First-principles data

1. ZrMg5 (No. 12): r²SCAN elastic stiffness C44 11.9 GPa, elastic stiffness C55 41.4 GPa, elastic stiffness C66 48.3 GPa, elastic stiffness C15 -14.9 GPa, elastic stiffness C25 6.5 GPa, elastic stiffness C35 8.2 GPa
2. GdNiSi2 (Cmcm): r²SCAN elastic stiffness C44 94.9 GPa, elastic stiffness C55 71.7 GPa, elastic stiffness C66 84.9 GPa
3. MgCoF6 (R-3): r²SCAN+U elastic stiffness C11 79.2 GPa, elastic stiffness C12 -5.5 GPa, elastic stiffness C13 35.3 GPa, elastic stiffness C33 114 GPa, elastic stiffness C44 59.3 GPa, elastic stiffness C14 -25.2 GPa
4. MgAgIn2 (I4/mmm): r²SCAN (remark: elastically unstable) elastic stiffness C11 85.9 GPa, elastic stiffness C12 39.9 GPa, elastic stiffness C13 39.0 GPa, elastic stiffness C33 83.4 GPa, elastic stiffness C44 -1.6 GPa, elastic stiffness C66 14.5 GPa
5. In3Au4Y (No. 166): r²SCAN elastic stiffness C11 141 GPa, elastic stiffness C12 81.7 GPa, elastic stiffness C13 74.4 GPa, elastic stiffness C33 67.5 GPa, elastic stiffness C44 5.5 GPa, elastic stiffness C14 -10.1 GPa
6. Ag2GeSbTe4 (No. 10): r²SCAN+rVV10 elastic stiffness C11 100 GPa, elastic stiffness C12 38.9 GPa, elastic stiffness C13 48.7 GPa, elastic stiffness C22 99.4 GPa, elastic stiffness C23 48.8 GPa, elastic stiffness C33 83.2 GPa
7. In2CuAgS4 (No. 82): r²SCAN elastic stiffness C11 80.9 GPa, elastic stiffness C12 57.8 GPa, elastic stiffness C13 59.4 GPa, elastic stiffness C33 85.4 GPa, elastic stiffness C44 28.2 GPa, elastic stiffness C66 29.9 GPa
8. C4H10CaN8O6 (No. 2): r²SCAN+rVV10 elastic stiffness C44 28.6 GPa, elastic stiffness C55 10.0 GPa, elastic stiffness C66 18.6 GPa, elastic stiffness C14 -3.9 GPa, elastic stiffness C15 0.8 GPa, elastic stiffness C16 -5.3 GPa
9. HgS2O7 (No. 14): r²SCAN elastic stiffness C46 5.2 GPa
10. Ga2Co3Fe3 (No. 47): r²SCAN elastic stiffness C11 344 GPa, elastic stiffness C12 60.1 GPa, elastic stiffness C13 150 GPa, elastic stiffness C22 328 GPa, elastic stiffness C23 145 GPa, elastic stiffness C33 200 GPa
11. Ca2NiIrO6 (C2/m): r²SCAN+U elastic stiffness C46 -11.2 GPa
12. C8H8ClCuN2 (No. 2): r²SCAN+rVV10 elastic stiffness C44 4.9 GPa, elastic stiffness C55 3.1 GPa, elastic stiffness C66 6.5 GPa, elastic stiffness C14 0.9 GPa, elastic stiffness C15 -1.3 GPa, elastic stiffness C16 -0.2 GPa